Ga1 Ir1 Mg1 Pd1 (F-43m, no. 216) was studied in r2SCAN meta-GGA, where its average Bader charge of Mg equals 1.62 e, its average Bader charge of Ir equals -1.48 e, its average Bader charge of Pd equals -0.74 e and its average Bader charge of Ga equals 0.60 e.
Au2 Ga1 La1 Mg1 (I-4m2, no. 119) was studied in r2SCAN meta-GGA, where its average Bader charge of La equals 1.66 e, its average Bader charge of Mg equals 1.55 e, its average Bader charge of Au equals -1.61 e and its average Bader charge of Ga equals 0.02 e.
C$_8$H$_8$I$_2$NO$_2$Rh (P-1, no. 2) was studied in r2SCAN+rVV10, where its average Bader charge of N equals -1.36 e, its average Bader charge of H equals 0.11 e, its average Bader charge of Rh equals 0.42 e, its average Bader charge of C equals 0.42 e, its average Bader charge of O equals -1.20 e and its average Bader charge of I equals -0.45 e.
Within r2SCAN meta-GGA, Ga1 Pt1 Rh1 (Pnma, no. 62) is found to have an average Bader charge of Rh of -0.18 e, an average Bader charge of Pt of -0.66 e and an average Bader charge of Ga of 0.83 e.